When LiBS₂ (I4̄2d) is calculated with DFT (r2SCAN), the V/N is 15 Å³/atom.
When Au4HgPbP4 (P21/m) is calculated with r2SCAN+rVV10, the calculated density is 10.62 g cm⁻³, the cohesion energy is 3.49 eV atom⁻¹ and the N(E_F) is 0.29 per eV per atom.
When LuHfTaO₆ (Cc) is calculated with DFT (r2SCAN), the calculated density is 9.95 g cm⁻³, the decomposition energy (negative if stable) is 54 meV atom⁻¹ and the cohesion energy is 7.53 eV atom⁻¹.
We ran DFT (PBEsol) on KCu₂Se₂ (I4/mmm) (remark: without LO-TO splitting) and found that its ω_max(Γ) is 199 cm⁻¹.
When PbSnW2O8 (P1) is calculated with r2SCAN+rVV10, the V/N is 15 Å³/atom.
We ran r2SCAN+rVV10 on AlAsSe3 (Cmc21) and found that its magnetic moment per atom is 0.0 Bohr magnetons per atom.
When a neutral B vacancy in calcite-type InBO3 (R-3c) (40-atom cell, from the pure elements) is calculated with DFT (PBEsol), the defect formation energy is 10.8 eV.
When CaTl2Pb (P3121) is calculated with DFT (r2SCAN), the V/N is 29 Å³/atom.
We ran r2SCAN+U on K₂AuCrF₆ (I4/mmm) and found that its ΔE_f is -2.5 eV atom⁻¹.
When VWC (I4̄m2) is calculated with DFT (r2SCAN), the ΔE_f is -0.2 eV atom⁻¹.
When Ca₃Co₂O₆ (Fdd2) (ISPIN = 1) is calculated with r2SCAN+U, the calculated density is 4.36 g cm⁻³.
We ran r2SCAN+rVV10 on MgSnSeBr₂ (Cmcm) and found that its computed band gap E_g is 2.7 eV.
When LiAuS (Fddd) is calculated with hybrid DFT (HSE06), the computed band gap E_g is 2.1 eV.
When Ba₂HfS₄ (I4/mmm) is calculated with r2SCAN+rVV10, the static ε_r is 28.
When USb₂O₆ (C2/m) is calculated with hybrid DFT (HSE06), the computed band gap E_g is 2.6 eV.
We ran DFT (r2SCAN) on CaZnO₂ (I4₁/amd) (remark: doubtful) and found that its hole effective mass m_h* harmonically averaged over directions is 1.174 m₀.
We ran r2SCAN+U on AgFe₃O₆ (P6₃/mcm) and found that its V/N is 13 Å³/atom.
When HfZrO₂Se₂ (P2₁) is calculated with DFT (r2SCAN), the computed Kane energy E_P of the lowest direct interband transition is 0.13 eV.
We ran PET-MAD-S 1.6 (machine-learned potential) on CaMg2As2 (P-3m1) (+1.5% biaxial strain in the (0001) plane, other dimensions held) and found that its E_strained − E_unstrained is 4.356 meV atom⁻¹ and its mean in-plane stress σ_∥ (positive = tensile) is 1.932 GPa.
We ran DFT (r2SCAN) on La₂Co₂Br (P6̄m2) and found that its calculated density is 6.33 g cm⁻³, its decomposition energy (negative if stable) is -41 meV atom⁻¹, its cohesion energy is 4.46 eV atom⁻¹ and its N(E_F) is 0.57 per eV per atom.
When RaBa₃Ta₂O₉ (P321) is calculated with DFT (r2SCAN), the V/N is 17 Å³/atom.
When Cu3Au-type Ni₃Sn is calculated with DFT (r2SCAN), the average v_F is 1.526 10⁵ m/s.
We ran r2SCAN+rVV10 on RbOH (R3m) and found that its calculated density is 3.42 g cm⁻³, its decomposition energy (negative if stable) is 60 meV atom⁻¹ and its cohesion energy is 3.40 eV atom⁻¹. Experiment gives RbOH (P21/m) a density of 3.203 g/cm³ (284 K).
When Ba₂OBr₂ (Ibam) is calculated with DFT (r2SCAN), the calculated density is 4.70 g cm⁻³, the decomposition energy (negative if stable) is -37 meV atom⁻¹ and the cohesion energy is 4.64 eV atom⁻¹.